First-principles data

At the HSE06 level, N on O's site in wurtzite ZnO (P63mc) shows a full width at half maximum of the emission band at 300 K for hole capture at charge -1 of 0.49 eV. According to r²SCAN+rVV10 with HSE06 band edges, lead at the thallium position (Pb(Tl)) in thallium vanadium selenide Tl3VSe4 (I-43m) has a full width at half maximum of the emission band at 300 K for hole capture at charge 0 of 0.25 eV.